DFT results

* 4H-Au (P6$_{3}$/mmc, #194): DFT-PBEsol (remark: doubtful) cell volume V 67.98 Å³, number of atoms in the cell 4
* tetragonal ordered In$_{0.2}$Al$_{0.8}$As$_{0.8}$Sb$_{0.2}$ (I-4m2, #119): DFT-PBEsol unit cell volume (20 atoms) 502.5 Å³